FrCsKLaI6 [F-43m] by r2SCAN meta-GGA => unit cell volume 2179 Å³, number of atoms in the cell 40
BaN6 [Fddd] by SevenNet-0 (machine-learned potential) => unit cell volume (56 atoms) 1024 Å³
LaCa5N4 [C2/m] by PET-OMat-S (machine-learned potential) => unit cell volume (Z = 2) 415.5 Å³, volume per atom 20.77 Å³
CdNiY2Mg [Cmmm] by optB86b-vdW => unit cell volume (20 atoms) 457.6 Å³